We ran EAM (force field) on Cu1 Pt2 Ti1 (space group I4/mmm, tetragonal) and found that its conventional cell volume is 115.2 Å³, its number of formula units Z is 2 and its volume per atom is 14.39 Å³.
When Cu7 In1 O4 (space group P2/m, monoclinic) is calculated with PBEsol, the conventional cell volume is 163.9 Å³ and the number of formula units Z is 1.
When Al1 As2 Ga3 P1 Sb1 (space group Pm, monoclinic) is calculated with PET-MAD-S 1.6+D3(BJ) (machine-learned potential), the conventional cell volume is 185.5 Å³ and the number of formula units Z is 1.
We ran r2SCAN on Mg1 Ti3 Zn4 (space group Pmmm, orthorhombic) and found that its conventional cell volume (Z = 1) is 125.2 Å³ and its volume per atom is 15.65 Å³.
We ran r2SCAN on Cr1 Hf1 W1 (space group Imma, orthorhombic) and found that its conventional cell volume (12 atoms) is 198.8 Å³ and its volume per atom is 16.57 Å³.
When rock-salt TiC is calculated with r2SCAN, the conventional cell volume is 81.05 Å³ and the number of atoms in the cell is 8.
When Al6 Au1 Ca1 (space group P4/mmm, tetragonal) is calculated with vdW-DF-cx, the conventional cell volume is 157.8 Å³ and the number of formula units Z is 1.
We ran r2SCAN on Cs1 O1 Rb1 (space group R3m, rhombohedral) and found that its conventional cell volume (hexagonal axes) is 283.8 Å³ and its number of formula units Z is 3.
When SrBaZr2O6 (space group P4/mmm) is calculated with PET-OMat-S (machine-learned potential), the conventional cell volume is 148.6 Å³ and the number of formula units Z is 1.
When ZrV2O7 (space group Pa-3) is calculated with r²SCAN+U, the conventional cell volume (40 atoms) is 708.8 Å³ and the volume per atom is 17.72 Å³.
We ran HSE06 on Ag1 Al1 Be1 Mg1 Te4 (space group I-4, tetragonal) and found that its conventional cell volume is 465.3 Å³ and its number of atoms in the cell is 16.
When Ge1 Mn1 O5 Sr1 (space group P63/mmc, hexagonal) is calculated with r²SCAN+U, the conventional cell volume (Z = 4) is 381.1 Å³.
We ran LAK on C2 Gd1 (space group I4/mmm, tetragonal) and found that its conventional cell volume is 89.70 Å³ and its number of formula units Z is 2.
When KSc2Cl6 (space group P-31m) is calculated with PBEsol, the conventional cell volume (Z = 1) is 251.5 Å³ and the volume per atom is 27.94 Å³.
We ran r2SCAN on Pd2AuIn3 (space group P-3m1) and found that its conventional cell volume is 110.0 Å³ and its number of formula units Z is 1.
When CaCr2Se4 (space group Fd-3m) is calculated with r²SCAN+rVV10, the conventional cell volume is 1345 Å³ and the number of formula units Z is 8.
When Cu3 Ti2 Zr3 (space group P63/mcm, hexagonal) is calculated with r2SCAN, the conventional cell volume (Z = 2) is 274.7 Å³ and the volume per atom is 17.17 Å³.
We ran PET-OMat-S (machine-learned potential) on NbCoPdSi2 (space group I-4m2) and found that its conventional cell volume (Z = 2) is 141.1 Å³ and its volume per atom is 14.11 Å³.
When Br3 Co2 I1 (space group C2, monoclinic) is calculated with r²SCAN+U, the conventional cell volume is 397.3 Å³, the number of formula units Z is 2 and the volume per atom is 33.11 Å³.
We ran r2SCAN on Hf3Rh3SiGe2 (space group P-6) and found that its conventional cell volume is 144.5 Å³, its number of atoms in the cell is 9 and its volume per atom is 16.06 Å³.
We ran r2SCAN on Ac2AgIn (space group P4/mmm) and found that its conventional cell volume is 131.1 Å³ and its number of formula units Z is 1.
We ran r2SCAN on B1 Fe4 Lu1 (space group P6/mmm, hexagonal) and found that its conventional cell volume (12 atoms) is 152.8 Å³.
When F11 P1 Si2 (space group Cm, monoclinic) is calculated with r²SCAN+rVV10, the conventional cell volume (28 atoms) is 430.9 Å³.
When Ag1 Pt2 Sc4 (space group R-3m, rhombohedral) is calculated with r2SCAN, the conventional cell volume (hexagonal axes, 21 atoms) is 420.4 Å³ and the volume per atom is 20.02 Å³.